formula; symmetry; system; functional; remark; result
(001)-oriented Co2NiPt3 surface; C2/m; slab: large; r²SCAN; -; E_ads(O) from r2SCAN 1.43 eV
RhIr2Pt; Pmm2; -; r²SCAN; -; DOS at EF 0.99 per eV per atom
Hf2CuGe4; Cmcm; electrons; r2SCAN + SOC; The undoped crystal's own electrons and holes change the coefficient by 10 μV/K or more up to 10²⁰ per cm³ at 300 K, up to 10²¹ at 600 K and up to 10²¹ at 900 K, and the second set's often at heavier doping and lower temperature too. Those values, of which some even have their sign reversed, hang on the overlap, and on giving electrons and holes the same relaxation time; "Seebeck coefficient at room temperature and a carrier concentration of 1e+20 cm⁻³ 6 uV/K; Seebeck coefficient at room temperature and a carrier concentration of 1e+21 cm⁻³ 7 uV/K"
Ta2MoPd9; P4/mmm; +3.6% biaxial strain in the (001) plane; PBEsol; -; "mean density of states in a window of roughly ±0.4 eV centred on EF 0.901 states/eV per atom; spin polarization P close to the Fermi level 27.94 %; maximum site-projected spin moment 2.232 μ_B; E_strained − E_unstrained 27.89 meV per atom; mean in-plane normal stress in the tension-positive convention 7.662 GPa"
FeCoP; P4/nmm; -; r²SCAN; -; DOS at EF 0.37 per eV per atom
Ba2BiIrO6; P-1; -; r²SCAN; "has imaginary modes; may be too low, without LO-TO splitting"; largest phonon frequency in the Brillouin zone 691 cm⁻¹
In3As2Sb; Immm; +3% biaxial strain in the (001) plane; LDA; -; volume 24 Å^3/atom
Ru3InSiGe; I4/mmm; -; PET-OMat-S (machine-learned potential); -; volume 14 Å^3/atom
Fe2As2N3Br3; P1; on the lattice of Fe2P2N3Br3; HSE06; -; "computed minimum direct band gap 1.938 eV; reciprocal of the direction-averaged inverse hole effective mass 0.879 m_e; maximum site-projected spin moment 3.819 μ_B"
Sr2Cu3Ga5; P-4m2; -; r²SCAN; -; "modulus of elasticity in shear 27.9 GPa; E 73.5 GPa; negative ratio of transverse to axial strain 0.32; theoretical density 6.13 g/cc; inverse volume compressibility 66.9 GPa; universal anisotropic index 0.16"
RbAuI2Cl2; P2_1/c; -; r2SCAN+rVV10; -; "mean atoms-in-molecules (AIM) charge on Rb 0.86 e; mean atoms-in-molecules (AIM) charge on Au 0.48 e; mean atoms-in-molecules (AIM) charge on I -0.21 e; mean atoms-in-molecules (AIM) charge on Cl -0.46 e"
TlBi2; P6/mmm; -; r2SCAN+rVV10; -; E_form 0.0 eV per atom
SrBPO5; P3_121; -; r²SCAN; -; r2SCAN gap without SOC 6.28 eV
TaNiB; Cmcm; at 2 GPa; PBEsol+DMFT; -; computed electronic band gap 0.0 eV
BaCuF4; Cmc21; (110) surface, ending in F over Ba; r²SCAN; -; magnetic moment within the atomic spheres of the uppermost Cu atoms 0.73 μ_B
Rb2Na2PaSe4; C2/m; -; r2SCAN+rVV10; -; "Vzz at the Rb nucleus -1.31 ×10²¹ V/m²; ηQ(Rb) 0.37; magnitude of e²qQ/h at the Rb site 4.23 MHz; highest NQR transition frequency for Rb 2.16 MHz; Vzz at the Na nucleus 0.24 ×10²¹ V/m²; ηQ(Na) 0.01"
Ca5AuIn4; P4/mmm; -; r²SCAN; -; electronic density of states N(EF) with SO coupling 0.43 per eV per atom
KCdNpCl6; P-31c; -; r2SCAN+U; -; "abs(m_spin) on Np (SOC) 3.58 μ_B; total spin moment (SOC included) 3.88 μB per formula unit"
Pb2CdCl6; P-31m; -; r2SCAN+rVV10; -; E_form -1.4 eV per atom
KCdSb; P4/nmm; -; PET-OMAD-S (machine-learned potential); -; bulk modulus K 23 GPa
NbV2W2; R-3m; -; r²SCAN; -; "interband contribution to ε2 at 0.5 eV 128; interband contribution to ε2 at 0.75 eV 69; interband contribution to ε2 at 1 eV 39; interband contribution to ε2 at 1.25 eV 30; interband contribution to ε2 at 1.5 eV 30; interband contribution to ε2 at 2 eV 27"
(001)-oriented ZnVO3 surface; P-1; 5.0 Å film; HSE06; -; surface energy γ 0.5 J m-2
Zr6IrN4; Cmcm; 193Ir Mössbauer spectrum; r²SCAN; -; Ir Mössbauer shift δ (w.r.t. Ir metal) 2.37 mm/s
Sr2LaMoO6; C2/m; -; r2SCAN+U; -; "magnetic ordering temperature in the mean-field approximation 30 K; Weiss constant θ -29 K; magnon bandwidth W 16 meV; fastest spin-wave speed 11 km/s"